Crystal  Symmetry  Functional  Result
orthorhombic Cs3 O7 U2  Cmcm, #63  r2SCAN+U shifted to the HSE06 gap  static index of refraction (electronic only) 1.98; electronic part of the relative permittivity (εel) 3.93; optical constant n at 589 nm 2.03; zero-frequency electronic birefringence Δn(0) 0.012; double refraction for 589 nm light 0.001; Vd 26
Sc2RhGa3  Fmmm  r²SCAN  average Bader charge of Sc 1.54 e; average Bader charge of Rh -1.42 e; average Bader charge of Ga -0.55 e
MgAl4As4Se  R3m  PET-OMat-S (machine-learned potential)  bulk modulus B0 62 GPa
ScAu6Zn8  R-3  r²SCAN  real part of the dielectric constant at a wavelength of 633 nm -0.63; imaginary part of the relative permittivity at 633 nm 23